Calculated properties

We ran DFT (LDA) on cubic TiS2 and found that its volume of the conventional unit cell is 856.5 Å³ and its number of atoms in the cell is 48. We ran DFT (r2SCAN) on CaK2Se2 (space group P-3m1) and found that its conventional cell volume (5 atoms) is 157.9 Å³. We ran r2SCAN+rVV10 on RaPoO3 (space group P21/c) and found that its cell volume V (Z = 4) is 355.2 Å³. We ran hybrid DFT (HSE06) on Cu8Cr4Ge7O24 (space group P2/m) and found that its unit cell volume is 447.6 Å³ and its number of atoms in the cell is 43. We ran DFT (PBE) on Ba2ZrPbO6 (space group P4/mmm) and found that its volume of the conventional unit cell is 157.7 Å³ and its number of atoms in the cell is 10. When CuAl3 (space group Pm-3m) is calculated with PET-OMAD-S (machine-learned potential), the unit-cell volume (Z = 1) is 58.83 Å³. When Ti3Cr2N5 (space group C2/m) is calculated with DFT (PBEsol), the cell volume V is 178.7 Å³ and the number of formula units Z is 2. We ran DFT (PBE) on In3GaP4 (space group P-43m) and found that its unit cell volume is 199.6 Å³ and its number of formula units Z is 1.